Computed values

Hg$_5$S$_3$SeTe (R3m, no. 160); r²SCAN (remark: doubtful); electronic density of states near the Fermi level (within about 0.2 eV): 0.319 states/eV per atom
SrScIn$_4$O$_8$ (R3m, no. 160); r²SCAN; Drude plasma frequency: 2.26 eV; root mean square (RMS) electron velocity on the Fermi surface: 4.71 ×10⁵ m/s; product of electrical resistivity ρ and carrier mean free path λ: 47.0 ×10⁻¹⁶ Ω m²; lowest Drude plasma frequency: 2.24 eV; largest intraband plasma frequency: 2.29 eV; resistivity–mean free path product along the best axis: 45.6 ×10⁻¹⁶ Ω m²
RhCu2Zn (I-4m2); r²SCAN; electron occupation of the 4d subshell per rhodium atom: 8.8; occupied Rh 4d band center relative to the Fermi level: -2.16 eV; electron occupation of the 3d subshell per copper atom: 9.8; occupied Cu 3d band center relative to the Fermi level: -2.81 eV; electron occupation of the 3d subshell per zinc atom: 10; occupied Zn 3d band center relative to the Fermi level: -7.22 eV
Li2InAlSe4 (I-42m), neutral In vacancy, 40-atom cell; r²SCAN; mean outward NN displacement Δr around the defect: -0.499 Å; maximum atomic displacement in the host lattice: 0.985 Å
Y$_2$Co$_2$NiB$_6$ (Cmmm, no. 65); r²SCAN; bulk modulus B$_0$: 206 GPa
Sr$_2$(CN$_2$)Cl$_2$ (C2/m, no. 12), O replacing N (O$_{\mathrm{N}}$); the study of a defect in HSE06 (with r²SCAN+rVV10's lattice and size correction); defect acceptor ionization energy E$_A$ − E$_V$ calculated with HSE06: 3.78 eV; deepest defect level from the nearest band edge (HSE06): 1.79 eV; dopant donor ionisation energy from the conduction-band edge calculated with HSE06: 1.79 eV
Ba$_2$BiTaO$_6$ (Pmm2, no. 25); PBEsol; unit-cell parameter a: 4.050 Å; b: 7.961 Å; cell parameter along the c axis: 5.386 Å; calculated density: 7.273 g cm⁻³; ⟨d$_{NN}$⟩: 2.124 Å
HfPoSe$_4$ (P2/m, no. 10); r²SCAN shifted to the HSE06 gap + SOC; theoretical absorption onset energy minus bandgap: 0.16 eV; direct absorption onset at α = 10 μm⁻¹: 1.55 eV; α$_{dir}$(589 nm): 35 per μm; ideal solar conversion efficiency of a 0.5 micron thick PV cell without phonon-assisted absorption: 28.2 %
ScLaCuGa (F-43m, no. 216); r²SCAN; electronic density of states near the Fermi level (within about 0.2 eV): 0.812 states/eV per atom; mean Fermi velocity ⟨v$_F$⟩: 2.461 10⁵ m/s; orientationally averaged unscreened plasma frequency: 2.548 eV; orientation-averaged ρλ product: 21.16 10⁻¹⁶ Ω m²
Rb$_2$KWF$_6$ (Fm-3m, no. 225); r²SCAN+U; ⟨μ$_{spin}$(W)⟩ including induced moments: 3 μ_B
C$_{10}$H$_{12}$Br$_4$N$_2$Pb (C2/m, no. 12); r²SCAN+rVV10; ratio of bulk modulus to shear modulus: 3.45; longitudinal wave speed c$_L$: 2.96 km s⁻¹; shear-wave speed c$_s$: 1.35 km s⁻¹; mean sound velocity v$_m$: 1.53 km s⁻¹; T$_{Debye}$: 193 K; glass limit of κ$_{lat}$: 0.57 W/(m·K)
SrNbVO$_6$ (P3, no. 143), electron transport; r²SCAN + SOC (remark: The electrons are so heavy that they may hop rather than move in bands, which the calculation assumes); Seebeck coefficient S at T = 900 K and doping concentration 1e+18 cm⁻³: -894 μV K⁻¹; Seebeck coefficient S at T = 900 K and doping concentration 1e+19 cm⁻³: -695 μV K⁻¹; Seebeck coefficient S at T = 900 K and doping concentration 1e+20 cm⁻³: -497 μV K⁻¹; Seebeck coefficient S at T = 900 K and doping concentration 1e+21 cm⁻³: -298 μV K⁻¹